Simulation summary

DFT (r2SCAN) gives hexagonal KSc21B24Sb6N6 (P-62m, No. 189) a total magnetic moment per formula unit of 0.00 μB. DFT (r2SCAN) gives rhombohedral TiCrCo2Sb2 (R3m, No. 160) (remark: doubtful; another spin order may be lower) a total magnetic moment per formula unit of 2.00 μB. DFT (r2SCAN) predicts that K2NaCr3H12 (C2/c) has a total magnetic moment per formula unit of 0.00 μB. r2SCAN+rVV10 predicts that TaFeCoSi (F-43m) has a total magnetic moment per formula unit of 2.0 μB. TPSS predicts that tetragonal ferric niobate (I-4m2, No. 119) (remark: not the ground state) has a total magnetic moment per formula unit of 4.98 μB. rev-vdW-DF2 predicts that tetragonal dimolybdenum nitride (I4_1/amd, No. 141) has a total magnetic moment per formula unit of 0.00 μB. PBEsol+SOC predicts that monoclinic Hf2TaMoS4Se4 (C2/m, No. 12) (remark: not the ground state) has a total magnetic moment per formula unit of 0.00 μB. hybrid DFT (HSE06) gives Al2Ge2O7 (C2/c) a total magnetic moment per formula unit of 0.00 μB. DFT (r2SCAN) predicts that triclinic RbMo2O4 (P-1, No. 2) has a total magnetic moment per formula unit of 0.00 μB. r2SCAN+rVV10 predicts that orthorhombic Al(NO3)2F (Cmcm, No. 63) has a total magnetic moment per formula unit of 0.00 μB. DFT (PBEsol) predicts that cubic MnFeNi6 (Fm-3m, No. 225) has a total magnetic moment per formula unit of 9.74 μB. DFT (PBE) gives RhAl5 (I4/mcm) a total magnetic moment per formula unit of 0.00 μB.